DFT results

When the point defect V$_{Co}^{0}$ in triclinic SrCo$_2$P$_2$O$_8$ (P$\bar{1}$, No. 2) (site 2i at 0.38 0.11 0.41, Co-rich) is calculated with r2SCAN+U, the change in total magnetization is 3 μB.